DFT results

rhombohedral Sr2NiRhCu6 (R-3)
functional: r²SCAN
unit cell volume (hexagonal axes): 528.6 Å³
number of formula units Z: 3

monoclinic FrRhH4 (C2/c)
functional: r²SCAN
volume of the conventional unit cell (Z = 4): 418.1 Å³

hexagonal molybdenum phosphide (P-6m2)
functional: PET-OMAD-S (machine-learned potential)
cell volume V: 28.14 Å³
number of formula units Z: 1
volume per atom: 14.07 Å³

cubic K2SeBr6 (Fm-3m)
functional: revPBE
unit-cell volume: 1348 Å³
number of formula units Z: 4

Ba3VRu2O9 (P63/mmc)
functional: PBE+U
volume of the conventional unit cell: 403.8 Å³
number of atoms in the cell: 30
volume per atom: 13.46 Å³

antiperovskite Ba3SnO (Pm-3m)
functional: GGA-PBEsol
volume of the conventional unit cell: 156.4 Å³
number of formula units Z: 1

trigonal CaCu2S2 (P-3m1)
functional: r2SCAN+rVV10
conventional cell volume: 84.35 Å³
number of formula units Z: 1
volume per atom: 16.87 Å³

tetragonal Ru2ZrGe (P4/mmm)
functional: GGA-PBEsol
unit-cell volume: 59.88 Å³
number of formula units Z: 1
volume per atom: 14.97 Å³

orthorhombic lead iodide (Cmc21)
functional: BEEF-vdW
volume of the unit cell (Z = 4): 577.1 Å³

cubic Pd7Ga (Fm-3m)
functional: r²SCAN
volume of the unit cell (Z = 4): 472.6 Å³

trigonal ordered CdSe0.5Te0.5 (P3m1)
functional: HSE
unit cell volume (4 atoms): 128.4 Å³
volume per atom: 32.11 Å³

C40 NbSi2 (P6222)
functional: revTPSS
cell volume: 129.5 Å³
number of formula units Z: 3

Fe2Zn (I4/mmm)
functional: r2SCAN+rVV10
conventional cell volume (Z = 2): 73.20 Å³

TlF (Cmcm)
functional: r2SCAN+rVV10
unit cell volume: 173.2 Å³
number of atoms in the cell: 8

tetragonal Hg2GeS4 (I-4)
functional: r²SCAN
unit cell volume (Z = 2): 336.3 Å³

monoclinic TaNbO5 (P2/m)
functional: GGA-PBE
unit cell volume: 243.3 Å³
number of formula units Z: 2